Computed values

[PBE] YAgSb2 (space group P4/nmm): cell volume V = 197.0 Å³, number of formula units Z = 2, volume per atom = 24.63 Å³
[r2SCAN+U] K2LiMnF6 (space group C2/m): cell volume V (40 atoms) = 528.4 Å³, volume per atom = 13.21 Å³
[PBEsol] KAgB2H8 (space group P3m1): cell volume V = 152.3 Å³, number of formula units Z = 1
[LDA+U] Sr2Cu2ZnO2S2 (space group I4/mmm): cell volume V (18 atoms) = 259.9 Å³
[HSE06] Ag2CuRu2 (space group I4/mmm): cell volume V (10 atoms) = 148.3 Å³, volume per atom = 14.83 Å³
[PET-OMAD-S (machine-learned potential)] Ag3Zn3Ge2 (space group Pmm2): cell volume V (8 atoms) = 128.7 Å³
[r2SCAN] MnFe2ZnN (space group P4/mmm): cell volume V (5 atoms) = 57.10 Å³
[r2SCAN] HfCoGa (space group P-62m): cell volume V = 135.7 Å³, number of atoms in the cell = 9
[r2SCAN+U] Na2LiCrF6 (space group P2_1/c): cell volume V (20 atoms) = 218.4 Å³, volume per atom = 10.92 Å³
[vdW-DF3-opt2] hcp zirconium: cell volume V (2 atoms) = 45.56 Å³
[r2SCAN] ZnSc8Ti9N18 (space group P4/mmm): cell volume V = 369.7 Å³, number of atoms in the cell = 36
[PBEsol] Ge3Sn (space group Cmmm): cell volume V (8 atoms) = 169.1 Å³
[PBEsol] zincblende boron phosphide (space group F-43m): cell volume V = 92.38 Å³, number of formula units Z = 4
[r2SCAN] Sc3GaO (space group Cmcm): cell volume V (20 atoms) = 333.1 Å³
[SevenNet-l3i5 (machine-learned potential)] Pd5AuSb (space group P4/mmm): cell volume V = 123.6 Å³, number of atoms in the cell = 7
[r2SCAN] Ca2HgPb (space group Fm-3m): cell volume V = 456.3 Å³, number of formula units Z = 4